## amorphous La2O3, Y on La's site, mean over sites, Fermi level at the valence band's top, against hcp Y and double hcp La
r2SCAN results
remark: the same calculation in HSE06 failed its lab check; a learned potential made the glass
formation energy E^f[X^q] at q = +1: -0.35 eV
formation energy E^f[X^q] at q = 0: -0.32 eV
formation energy E^f[X^q] at q = -1: 3.13 eV

## amorphous Ga2O3, Ti on Ga's site, mean over sites, Fermi level at the valence band's top, against ω-Ti and α-Ga
r2SCAN results
remark: the same calculation in HSE06 failed its lab check; a learned potential made the glass
formation energy E^f[X^q] at q = +1: -5.36 eV